AgRhF5 in C2/c / HSE06 / size of the largest magnetic moment inside any rhodium atomic sphere: 0.56 Bohr magnetons
Hf₂N₂S in P3̄m1, #164, Al atom occupying a Hf lattice site / r²SCAN with HSE06 band edges / charge-state transition level (-/0) referenced to the VBM: 0.01 eV / charge-state transition level (-/0) under the CBM: 1.75 eV